First-principles data

Crystal & Space group & Functional & Remark & Result \\
\hline
Ni2Sr3O6 & R-3c & r2SCAN+U & - & rms vibrational amplitude of strontium along a single axis at T = 298 K 0.072 Å; rms vibrational amplitude of nickel along a single axis at T = 298 K 0.067 Å; rms vibrational amplitude of oxygen along a single axis at T = 298 K 0.076 Å \\
Pd(110)/single-layer α-In2Se3 (tetrahedral In down) junction & - & r2SCAN+rVV10 with HSE06 band edges & this method failed a lab check: a barrier's change between two contacts, against spectra & Schottky barrier height for electrons 0.693 eV; Schottky barrier height for holes 0.844 eV \\